tetragonal Ga2AlAs3 [I-4m2], +2.4% biaxial strain parallel to (001)
functional: DFT (PBEsol)
min. optical phonon freq. at Γ (imag. as negative): 75.08 1/cm

MgAg12In3 [P4/mmm]
functional: DFT (r2SCAN)
reflection dip wavelength λ_dip: 440 nm
reflectance at the local minimum of the reflection spectrum: 62 %

triclinic Li4Fe(P3O9)2·4H2O [P-1]
functional: r2SCAN+U
bulk modulus B: 34 GPa

(001) orthorhombic Rh2Sn surface [Pnma], 16.0 Å slab
functional: DFT (PBEsol)
surface energy σ: 1.79 J m⁻²